DFT results

intermetallic Y₂VRu₃ in P6₃/mmc, no. 194
functional: r2SCAN meta-GGA
phonon cutoff energy: 33 meV

C₁₉H₁₃N₅O₂ in Cc, no. 9
functional: r2SCAN+rVV10
energy above the convex hull: 250 meV/atom
cohesive energy Ec: 5.34 eV atom⁻¹
crystal density: 1.44 g/cm3

FeNiGa2 in P4/mmm, Ru substituting for Fe, 1 in 8
functional: r2SCAN meta-GGA
lattice parameter a: 4.192 angstrom
lattice parameter c: 2.820 angstrom
average distance from the dopant site to its 8 nearest neighbors: 2.541 angstrom
volume change per atom: 5.761 %

rubidium dysprosium oxide (RbDyO₂) in R-3m, no. 166
functional: r2SCAN meta-GGA
lattice vibrational free energy at 50 K: 44 meV/atom
lattice vibrational free energy at 100 K: 41 meV/atom
lattice vibrational free energy at 200 K: 25 meV/atom
lattice vibrational free energy at 298 K: 1 meV/atom
lattice vibrational free energy at 600 K: -116 meV/atom
lattice vibrational free energy at 1000 K: -328 meV/atom